DFT results

monoclinic InRhBa in No. 14 was studied in r2SCAN, where its energy above hull equals 0.0 meV/atom, its cohesive energy equals 3.80 eV/atom, its states at Fermi level equals 0.50 per eV per atom, its unenhanced Sommerfeld coefficient equals 3.54 mJ/(mol K²) and its density equals 6.67 g/cm³.
Li2CuSn in F-43m was studied in r2SCAN, where its energy above hull equals 0.0 meV/atom, its cohesive energy equals 2.91 eV/atom, its states at Fermi level equals 0.25 per eV per atom, its unenhanced Sommerfeld coefficient equals 2.36 mJ/(mol K²), its density equals 5.32 g/cm³ and its formation energy with spin-orbit coupling equals -0.334 eV/atom.
tetragonal TiLaGe in No. 129 was studied in PBEsol+DMFT, where its electronic heat capacity coefficient γ equals 12.870 mJ/(mol K²).
Within PBEsol+DMFT, tetragonal TiMg(101) surface in No. 129 (slab thickness = 8.2 Å) is found to have an electronic heat capacity coefficient γ of 7.588 mJ/(mol K²).
Within r2SCAN, CaZnAs2 in P4/nmm is found to have an energy above hull of 61 meV/atom, a cohesive energy of 3.10 eV/atom, a states at Fermi level of 0.17 per eV per atom, an unenhanced Sommerfeld coefficient of 1.60 mJ/(mol K²) and a density of 5.07 g/cm³.
Within r2SCAN, orthorhombic BaP10 in No. 36 is found to have an isochoric heat capacity (50 K) of 56 J/(mol K), an isochoric heat capacity (100 K) of 114 J/(mol K), an isochoric heat capacity (200 K) of 196 J/(mol K), an isochoric heat capacity (298 K) of 232 J/(mol K), an isochoric heat capacity (600 K) of 263 J/(mol K) and an isochoric heat capacity (1000 K) of 270 J/(mol K).
triclinic Sn2H3CPO3Cl2 in No. 2 was studied in r2SCAN+rVV10, where its isochoric heat capacity (50 K) equals 64 J/(mol K), its isochoric heat capacity (100 K) equals 115 J/(mol K), its isochoric heat capacity (200 K) equals 166 J/(mol K), its isochoric heat capacity (298 K) equals 192 J/(mol K), its isochoric heat capacity (600 K) equals 239 J/(mol K) and its isochoric heat capacity (1000 K) equals 264 J/(mol K).
tetragonal Ru4WTa5 in No. 123 was studied in r2SCAN, where its energy above hull equals 56 meV/atom, its cohesive energy equals 7.63 eV/atom, its states at Fermi level equals 0.75 per eV per atom, its unenhanced Sommerfeld coefficient equals 17.6 mJ/(mol K²), its density equals 15.53 g/cm³ and its formation energy with spin-orbit coupling equals -0.340 eV/atom.